Task: estimate the r²SCAN, against HSE06's band edges result for a calcium-for-yttrium substitution (Ca$_{\mathrm{Y}}$) in Y$_{4}$Sr$_{3}$O$_{9}$ (space group C2/m).
Answer: dopant acceptor level above the valence-band top 1.08 eV and defect's deepest level, from the nearer band edge 1.08 eV